Computed values

DFT-r2SCAN predicts that monoclinic promethium oxide has a cell volume V of 460.5 Å³ and a number of atoms in the cell of 30.
DFT-r2SCAN predicts that Tb₂PbTe (I4₁/amd) has a volume of the unit cell of 487.4 Å³ and a number of atoms in the cell of 16.
DFT-PBEsol predicts that MgPb4Se5 (C2/m) has a unit cell volume (Z = 2) of 536.5 Å³.
DFT-PBEsol gives CuSn8Sb (C222) a unit-cell volume (Z = 2) of 517.5 Å³.
DFT-PBEsol gives Ba₂SnTiO₆ (Amm2) a cell volume of 268.8 Å³ and a number of atoms in the cell of 20.
r2SCAN+rVV10 gives Rb2PaPo3 (C2/m) a unit cell volume (Z = 4) of 1037 Å³.
DFT-r2SCAN predicts that AgCaYTe₃ (R3m) has a unit cell volume (hexagonal axes) of 579.4 Å³ and a number of atoms in the cell of 18.
PBE+D3(BJ) gives antimony trisulfide (C2/m) a volume of the unit cell (Z = 2) of 236.2 Å³.
DFT-r2SCAN predicts that BaCuMgF7 (P21/c) has a conventional cell volume (40 atoms) of 507.6 Å³.
r2SCAN+rVV10 predicts that Ca₁₁Sb₁₀ (I4/mmm) has a unit-cell volume of 2466 Å³ and a number of formula units Z of 4.
WC gives ZrOsIrAl (F4̄3m) a cell volume (16 atoms) of 247.8 Å³ and a volume per atom of 15.49 Å³.
PET-OMat-S (machine-learned potential) predicts that calcium digermanide (Cmmm) has a cell volume V of 141.7 Å³ and a number of atoms in the cell of 6.
r2SCAN+D3(BJ)-ATM predicts that Zn₄SSe₃ (P3m1) has a cell volume of 173.5 Å³ and a number of formula units Z of 1.
PBEsol+D3(BJ) gives CdZn4S3Se2 (R3m) a cell volume (hexagonal axes, 30 atoms) of 628.4 Å³.
DFT-PBE predicts that Sn2GeSi (P3m1) has a conventional cell volume of 115.3 Å³, a number of atoms in the cell of 4 and a volume per atom of 28.82 Å³.
r2SCAN+U gives Ba₄LaCrTi₄O₁₅ (Cmmm) a volume of the conventional unit cell (50 atoms) of 628.0 Å³.
GFN1-xTB (tight binding) predicts that B20 cobalt monosilicide (P2₁3) has a volume of the unit cell (8 atoms) of 91.88 Å³.
DFT-PBEsol predicts that Co₄Fe₃Ni (P4̄m2) has a volume of the conventional unit cell of 85.89 Å³, a number of atoms in the cell of 8 and a volume per atom of 10.74 Å³.
PET-OMat-S (machine-learned potential) gives Nb₂RuCo₃ (R3̄m) a unit cell volume (hexagonal axes) of 241.9 Å³ and a number of formula units Z of 3.
SevenNet-0 (machine-learned potential) predicts that MgCrMn₂B₄ (Pmmm) has a unit cell volume (Z = 1) of 70.65 Å³.
DFT (LDA) predicts that CsRbSnI₂Br₄ (I4̄m2) has a volume of the unit cell (18 atoms) of 626.5 Å³.
DFT-PBEsol gives BaCuAgSnGe (Imm2) a cell volume of 227.0 Å³ and a number of formula units Z of 2.
r2SCAN+U gives Eu₄NiTi₃O₁₂ (P1̄) a cell volume of 235.0 Å³ and a number of formula units Z of 1.
HSEsol gives Zr₅Al₂Ge₃ (R3̄m) a volume of the conventional unit cell (hexagonal axes) of 622.2 Å³ and a number of atoms in the cell of 30.
SOGGA gives NiCuAl (Imma) a unit cell volume (Z = 4) of 147.1 Å³ and a volume per atom of 12.26 Å³.
DFT (LDA) gives wurtzite cadmium selenide a conventional cell volume of 109.4 Å³, a number of formula units Z of 2 and a volume per atom of 27.34 Å³.
MACE-MPA-0 (machine-learned potential) gives Ge2N2O (Cmc21) a cell volume V (20 atoms) of 283.1 Å³ and a volume per atom of 14.16 Å³.
DFT (LDA) predicts that SrAgCl₆ (R3̄m) (remark: doubtful: it relaxed to a cell whose proportions differ from the given one's by over 8%) has a unit cell volume (hexagonal axes, 24 atoms) of 561.0 Å³ and a volume per atom of 23.38 Å³.
revPBE gives lead sesquioxide (P2₁/c) a cell volume V of 337.4 Å³, a number of formula units Z of 4 and a volume per atom of 16.87 Å³.
r2SCAN+rVV10 predicts that TaOI₂ (C2/m) has a unit-cell volume of 429.4 Å³ and a number of atoms in the cell of 16.
DFT-r2SCAN gives Ta₂₇Fe₂₄Si (R3̄m) a unit cell volume (hexagonal axes, Z = 3) of 2285 Å³.
r2SCAN+U+rVV10 predicts that NiCo5O12 (C2/m) has a volume of the conventional unit cell of 353.9 Å³ and a number of atoms in the cell of 36.